[r2SCAN+rVV10] C15H13ClNO2PSe (P-1): effective mass mn* for electrons 16° away from the a axis = 5.6 mₑ, electron effective mass at 17° from the normal to the ac plane = 8.6 mₑ
[r²SCAN] CeRbON (R3m): electron eff. mass (ab plane) = 9.4 mₑ
[r2SCAN+U] TaHfFeO₆ (P4₂nm): electron eff. mass (ab plane) = 20 mₑ, electron effective mass me* along the c direction = 7.6 mₑ
[r2SCAN+rVV10] LiScBr4 (P2/m): me* along b = 0.55 mₑ
[r²SCAN] Li4GaIrO6 (C2): me* along b = 1.1 mₑ, electron effective mass along a = 1.2 mₑ
[r²SCAN] Li4GaRuO6 (C2): me* along b = 2.5 mₑ, effective mass mn* for electrons 3° away from the a axis = 7.7 mₑ, electron m* at 3° relative to the a–b plane normal = 20 mₑ
[r2SCAN+rVV10] C₉H₁₆N₂O₆ (Cc): electron m* at 4° relative to [101] = 2.8 mₑ, effective mass mn* for electrons 24° away from the a axis = 4.6 mₑ
[r²SCAN] SnMnLi₂S₄ (Pna2₁): me* along b = 0.98 mₑ, electron effective mass me* along the c direction = 1.0 mₑ, electron effective mass along a = 16 mₑ